Calculated properties

La₃CaSe₄ (Pm-3m, cubic) / r2SCAN+rVV10 / Ca 3d projected DOS at the Fermi level (states/eV per Ca atom) 0.38 / La 5d projected DOS at the Fermi level (states/eV per La atom) 0.78 / La 4f projected DOS at the Fermi level (states/eV per La atom) 0.20 / Se 4p projected DOS at the Fermi level (states/eV per Se atom) 0.053
GaNi₂IrB (P4/mmm, tetragonal) / DFT-r2SCAN / calculated bandgap 0.00 eV